First-principles data

Task: estimate the MACE-MPA-0 (machine-learned potential) result for Fe9 Si1 Sn2 (space group Immm).
Answer: volume of the unit cell 308.8 Å³ and number of atoms in the cell 24

Q: What does HISS give for CaRhAl (space group P-62m)?
A: The volume of the unit cell is 170.1 Å³ and the number of atoms in the cell is 9.

Q: What does DFT-r2SCAN give for H1 Li1 Pt3 Zn2 (space group P4/mmm)?
A: The volume of the unit cell is 85.96 Å³ and the number of formula units Z is 1.

Q: What does DFT-PBE give for BaZrGe2O7 (space group Imma)?
A: The volume of the unit cell is 543.3 Å³ and the number of atoms in the cell is 44.

Task: estimate the MACE-MPA-0 (machine-learned potential) result for N4 Nb1 Ti3 (space group P4/mmm).
Answer: volume of the unit cell (8 atoms) 79.30 Å³ and volume per atom 9.912 Å³

Task: estimate the MACE-MPA-0+D3(BJ) (machine-learned potential) result for Al1 As1 S1 Se3 (space group P1).
Answer: volume of the unit cell 150.2 Å³ and number of formula units Z 1

Q: What does SCAN+rVV10 give for S3 Ta1 Te1 W1 (space group P3m1)?
A: The volume of the unit cell (Z = 1) is 121.5 Å³.

Task: estimate the PET-MAD-S 1.6 (machine-learned potential) result for N2 Nb1 Ti1 (space group P-3m1).
Answer: volume of the unit cell (8 atoms) 80.70 Å³ and volume per atom 10.09 Å³

Task: estimate the DFT-r2SCAN result for Al3 In1 Sc6 (space group P2_1/m).
Answer: volume of the unit cell 420.6 Å³ and number of atoms in the cell 20

Q: What does PET-OMAD-S (machine-learned potential) give for K1 Na2 Se4 V1 (space group I-42m)?
A: The volume of the unit cell is 458.5 Å³ and the number of formula units Z is 2.

Task: estimate the DFT (LDA) result for Se3 Sn3 Te5 Zr1 (space group P1).
Answer: volume of the unit cell (Z = 1) 337.5 Å³

Task: estimate the SevenNet-0+D3(BJ) (machine-learned potential) result for Ca1 Se3 Sr2 (space group Cmcm).
Answer: volume of the unit cell 690.4 Å³ and number of atoms in the cell 24